Crystal	Symmetry	System	Functional	Remark	Result
film of TaMoN(001) on PbS(100)	-	-	r2SCAN+rVV10 with HSE06 band edges	this method failed a lab check: a barrier's change between two metals on one substrate	p-type SBH 1.21 eV
elpasolite ScKCs₂Cl₆	Fm3̄m, No. 225	-	RS-DDH	-	computed bandgap energy 7.50 eV
K₂TeClF₅	P2₁/c, No. 14	-	r2SCAN	-	energy above the ground-state hull 0.0 meV atom⁻¹; cohesive energy E_c 3.58 eV per atom; crystallographic density D_x 3.16 g cm⁻³; SOC-corrected formation energy -2.495 eV per atom
Li₄GeRuO₆	C2, No. 5	-	r2SCAN shifted to the HSE06 gap	-	computed absorption onset relative to the band gap 0.04 eV; threshold energy for direct absorption of 10 per micrometer 1.82 eV; α_direct at λ = 589 nm 17 per μm; maximum theoretical PV efficiency for a 0.5-micrometer-thick absorber (direct absorption only) 23.1 %
Tm₃DyLi₄S₈	R3̄m, No. 166	-	r2SCAN	-	electron effective mass m_n* (density of states) 1.0 m_e; N_c at 300 K 2.7e+19 cm^-3; energy separation between the two lowest conduction bands 0.00 eV; hole mass 0.95 m_e; density of states effective mass of holes 2.8 m_e; N_V (300 K) 1.2e+20 cm^-3
Sc₂CaS₄	Fd3̄m, No. 227	-	r2SCAN	-	energy above the ground-state hull 75 meV atom⁻¹; cohesive energy E_c 5.34 eV per atom; crystallographic density D_x 2.57 g cm⁻³
Tl2UF7	C2/c	-	r2SCAN+U	-	average QTAIM atomic volume of Tl 30.6 Å3; average QTAIM atomic volume of U 14.2 Å3; average QTAIM atomic volume of F 14.9 Å3
SnGa₂I₆	R3, No. 146	two-dimensional crystal, 1 layer thick	r2SCAN+D3(BJ)	-	energy of cleavage 0.17 J/m²
Rb5GeP3	Pnma	-	r2SCAN+rVV10	-	band center ε_3p − E_VBM of occupied P states -1.29 eV
LBO (LiB₃O₅)	-	-	derived from HSE06, and from the study of self-trapping (r2SCAN, with the carrier's self-interaction removed), with any spin-orbit correction	-	computed energy gap, corrected for any spin-orbit coupling, minus the depth of the self-trapped electron state below the CBM 4.27 eV
Ir₂Ni	Immm, No. 71	-	r2SCAN	-	R(450 nm) 73 %; R(550 nm) 75 %; R(633 nm) 75 %; R(650 nm) 76 %
CaRaBaTeO₆	F4̄3m, No. 216	-	PBEsol+D3(BJ)	-	lowest zone-center optical phonon frequency (negative if imaginary) 60.85 cm^-1; average ε_∞ 4.080; static refractive index n(0) averaged over directions 2.020; birefringence (n_e − n_o) 0.000
C₅H₁₃Cl₃N₂Zn	P2₁, No. 4	-	HSE06+BSE	-	lowest direct exciton binding energy 1.618 eV; energy of the first bright exciton 5.079 eV; real part of the complex refractive index at 589 nm with excitonic effects 1.722
Pd₃Te₈	R3̄, No. 148	-	SCAN	-	density of electronic states g(E) within roughly 0.4 eV on either side of the Fermi level 0.510 states/eV per atom
Cs4Mg3H10	Cmce	Sc on Mg's site, site 8f at 0 0.12 0.84	r2SCAN with HSE06 band edges	further charges may be stable	(0/1+) defect level above the top of the valence band 2.93 eV; (0/1+) defect level below the bottom of the conduction band 1.34 eV; (1-/0) defect level above the top of the valence band 4.20 eV; (1-/0) defect level below the bottom of the conduction band 0.07 eV
CuY₂Lu	P4/mmm, No. 123	keeping the LaY₂Cu lattice	TM	-	density of electronic states g(E) within roughly 0.2 eV on either side of the Fermi level 1.559 states/eV per atom; avg. Fermi velocity v_F 2.263 10⁵ m/s